Calculated properties

- AgCuCdSiS$_4$ (#31), configurationally random alloy: r2SCAN average nearest-neighbor distance d(Ag–S) 2.53 Å, average nearest-neighbor distance d(Cu–S) 2.32 Å
- Zn$_{0.943}$Sn$_{0.057}$Se (#216), configurationally random alloy: r2SCAN average nearest-neighbor distance d(Zn–Se) 2.46 Å, average nearest-neighbor distance d(Sn–Se) 2.83 Å
- Sc$_{0.5}$Mn$_{0.5}$Se (#225), configurationally random alloy: r2SCAN average nearest-neighbor distance d(Sc–Se) 2.74 Å, average nearest-neighbor distance d(Mn–Se) 2.71 Å
- NbAs0.233P0.767 (I41md), random alloy: r2SCAN average nearest-neighbor distance d(Nb–As) 2.60 Å, average nearest-neighbor distance d(Nb–P) 2.55 Å
- Gd$_2$Ti$_{1.25}$Sn$_{0.75}$O$_7$ (#227), configurationally random alloy: r2SCAN average nearest-neighbor distance d(Ti–O) 1.97 Å, average nearest-neighbor distance d(Sn–O) 2.05 Å
- Mg$_{0.867}$Pt$_{0.133}$S (#225), configurationally random alloy: r2SCAN average nearest-neighbor distance d(Mg–S) 2.63 Å, average nearest-neighbor distance d(Pt–S) 2.60 Å
- YPd$_{0.476}$Ni$_{0.524}$Al (#189), configurationally random alloy: r2SCAN average nearest-neighbor distance d(Y–Pd) 2.94 Å, average nearest-neighbor distance d(Y–Ni) 2.88 Å, average nearest-neighbor distance d(Pd–Al) 2.71 Å, average nearest-neighbor distance d(Ni–Al) 2.64 Å
- GdGa0.125Sc0.875O3 (Pnma), random alloy: r2SCAN average nearest-neighbor distance d(Ga–O) 2.02 Å, average nearest-neighbor distance d(Sc–O) 2.10 Å
- Ca$_{0.625}$Sr$_{0.375}$SiO$_3$ (#2), configurationally random alloy: r2SCAN average nearest-neighbor distance d(Ca–O) 2.47 Å, average nearest-neighbor distance d(Sr–O) 2.57 Å
- Gd$_{0.25}$Y$_{0.75}$TaO$_4$ (#15), configurationally random alloy: r2SCAN average nearest-neighbor distance d(Gd–O) 2.39 Å, average nearest-neighbor distance d(Y–O) 2.37 Å
- Gd0.125Y0.875NbO4 (C2/c), random alloy: r2SCAN average nearest-neighbor distance d(Gd–O) 2.38 Å, average nearest-neighbor distance d(Y–O) 2.36 Å
- Cd0.25Zn0.75Se (P63mc), random alloy: r2SCAN+rVV10 average nearest-neighbor distance d(Cd–Se) 2.62 Å, average nearest-neighbor distance d(Zn–Se) 2.45 Å
- Ni$_{0.5}$Mg$_{0.5}$TiO$_3$ (#148), configurationally random alloy: r2SCAN+U average nearest-neighbor distance d(Ni–O) 2.08 Å, average nearest-neighbor distance d(Mg–O) 2.10 Å
- YTi$_{0.875}$V$_{0.125}$O$_3$ (#62), configurationally random alloy: r2SCAN+U average nearest-neighbor distance d(Ti–O) 2.04 Å, average nearest-neighbor distance d(V–O) 2.07 Å
- Cu$_2$ZnGe$_{0.375}$Sn$_{0.625}$S$_4$ (#121), configurationally random alloy: r2SCAN average nearest-neighbor distance d(Ge–S) 2.27 Å, average nearest-neighbor distance d(Sn–S) 2.43 Å
- Y$_{0.5}$La$_{0.5}$OF (#129), configurationally random alloy: r2SCAN average nearest-neighbor distance d(Y–O) 2.26 Å, average nearest-neighbor distance d(Y–F) 2.53 Å, average nearest-neighbor distance d(La–O) 2.37 Å, average nearest-neighbor distance d(La–F) 2.60 Å